Computed values

## zinc beryllium sulfide (Zn₃BeS₄) [P4̄3m, cubic]
r²SCAN results
ωLO,max: 529 1/cm

## cesium neptunium oxide (CsNpO₄) [P4/mmm, tetragonal]
r²SCAN results
energy above hull (E_hull): 26 meV/atom
cohesive energy Ec: 5.35 eV/atom
theoretical density: 6.31 g/cm³
SOC-corrected formation energy: -2.664 eV/atom

## SrAg₂SeTe [P3m1, trigonal]
PBEsol results
remark: doubtful: the gap is so narrow that the bands may be inverted
electron band mass: 0.07 m0

## intermetallic Ni₄PtGa₃ [Pmma, orthorhombic]
r²SCAN results
shortest Ni–Ga bond length: 2.43 Å
shortest Ni–Pt bond length: 2.59 Å

## Cr2Te2BrI, Pb substituting for Cr (next to 2 Br and 4 Te) in a sheet, 1 in 12
HSE06 results
average DOS within approximately ±0.4 eV of the Fermi level: 0.143 states/eV per atom
DOS spin polarization near EF: 17.40 %
cell spin magnetic moment: 33.31 μB
largest local spin magnetic moment μ_spin: 3.398 μB

## intermetallic SrNiSn₂ [Pnma, orthorhombic]
r²SCAN results
plasma energy: 3.56 eV
root-mean-square Fermi velocity: 5.57 ×10⁵ m/s
ρλ: 22.6 ×10⁻¹⁶ Ω m²
min. plasma freq.: 2.71 eV
largest intraband plasma frequency: 4.71 eV
ρ0λ along the best axis: 13.1 ×10⁻¹⁶ Ω m²

## intermetallic Ba₃Sn₂ [P4/mbm, tetragonal], (111) facet
r²SCAN results
surface formation energy: 0.5 J/m²

## BaAu₂GeSe₂S₂ [C2, monoclinic], at 600 K
r2SCAN+rVV10 results
50% thermal conductivity accumulation frequency at 100 nm grain size: 28 1/cm
90% thermal conductivity accumulation frequency at 100 nm grain size: 67 1/cm

## Fd-3m LaMg2(111) on Fm-3m Cu(111), fit 3
r2SCAN+rVV10 results
W_sep: 2.49 J/m²
shortest nearest-neighbour distance across the interface: 2.56 Å
contact potential difference: -1.76 eV

## YScInGaN4 [Pm]
r²SCAN results
harmonic mean of the directional hole effective masses: 1.192 m0
highest Γ-point phonon frequency of the simulation cell: 636.7 1/cm
formation energy referenced to the Amm2 phases of Sc₂InGaN₄ and Y₂InGaN₄: 14.09 meV/atom

## Al0.8125Ga0.1875N/In0.3125Al0.4375Ga0.25N on GaN(0001)
HSE06 with spin–orbit coupling results
conduction band discontinuity ΔEc (positive if higher in the second layer): -1.366 eV
calculated bandgap of the first layer: 4.669 eV
calculated bandgap of the second layer: 2.752 eV

## Sc₃GeTe₂ [Immm, orthorhombic], on the lattice of Sc3SiTe2
PBEsol results
remark: without LO-TO splitting
highest phonon wavenumber at q = 0 (without LO–TO splitting): 252 1/cm

## cerium thorium oxide (CeThO₄) [R3̄m, rhombohedral]
r²SCAN results
theoretical density: 8.60 g/cm³
energy relative to competing phases: 9 meV/atom
cohesive energy Ec: 7.49 eV/atom

## Ag2GaBSe4 [I-4], at 300 K
r²SCAN results
lattice thermal conductivity κL of an individual 100 nm crystallite along the a axis: 0.68 W m-1 K-1
intragrain lattice thermal conductivity along b for a grain size of 100 nm: 0.68 W m-1 K-1
c-axis lattice thermal conductivity of a single 100 nm grain: 0.50 W m-1 K-1

## hafnium oxide (Hf₄O) [Fdd2, orthorhombic]
r²SCAN results
resistivity × MFP, worst axis: 33.6 ×10⁻¹⁶ Ω m²

## Ca₃S₂Te [P3̄m1, trigonal]
r²SCAN results
calculated direct band gap: 2.478 eV

## yttrium iridium gallium silicide (YIr₂GaSi) [P4/nmm, tetragonal]
r²SCAN results
11 component of the elastic stiffness tensor in Voigt notation: 231 GPa
12 component of the elastic stiffness tensor in Voigt notation: 164 GPa
13 component of the elastic stiffness tensor in Voigt notation: 143 GPa
33 component of the elastic stiffness tensor in Voigt notation: 241 GPa
44 component of the elastic stiffness tensor in Voigt notation: 57.2 GPa
66 component of the elastic stiffness tensor in Voigt notation: 84.4 GPa

## K3FeSe3 [P21/c]
r2SCAN+rVV10 results
number of 3p electrons per potassium atom in filled states: 6.0
K 3p-band center vs. VBM (occupied states): -13.51 eV
number of 3d electrons per iron atom in filled states: 6.3
Fe 3d-band center vs. VBM (occupied states): -3.55 eV
number of 4p electrons per selenium atom in filled states: 5.1
Se 4p-band center vs. VBM (occupied states): -1.49 eV

## Sn₂(BF₄)F₃ [Pnma, orthorhombic]
r2SCAN+rVV10 results
frequency of the highest phonon mode: 1109 1/cm
highest zone-center longitudinal optical phonon frequency: 1107 1/cm
centroid of the phonon DOS: 322 1/cm
θD (from mean phonon frequency): 617 K
largest gap in the vibrational density of states (VDOS): 252 1/cm
ZPVE: 59.8 meV/atom

## Zn₆Ga₁₁Al₃Ge₆N₂₆ [P3, trigonal], substitutional C on the N site (C_N)
the study of a defect (r2SCAN, against HSE06's band edges) results
E_f(defect) at EF = (EV + EC)/2 for the most favorable chemical potentials: 2.26 eV

## zirconium iridium gallium silicide (Zr₂Ir₄GaSi₃) [P4̄m2, tetragonal]
r²SCAN results
average atomic basin volume of zirconium from Bader analysis: 14.2 Å³
average atomic basin volume of iridium from Bader analysis: 22.9 Å³
average atomic basin volume of gallium from Bader analysis: 11.6 Å³
average atomic basin volume of silicon from Bader analysis: 9.4 Å³

## Na₂Se (111) (Fm3̄m)/TeO₃ (0001) (R3̄c)
r2SCAN+rVV10 results
W_sep: 1.75 J/m²
shortest nearest-neighbour distance across the interface: 1.85 Å
interface dipole: -5.45 eV

## Ag2Zn3Al3 [R32]
HSE06 results
remark: doubtful
average DOS within approximately ±0.2 eV of the Fermi level: 0.128 states/eV per atom

## Pr₄O₄Se₃ [Amm2, orthorhombic], at 300 K
r²SCAN results
median group velocity of heat-carrying phonons along the direction of lowest thermal conductivity: 1.8 km/s
median τ of heat-carrying phonons along the direction of lowest κ: 25 ps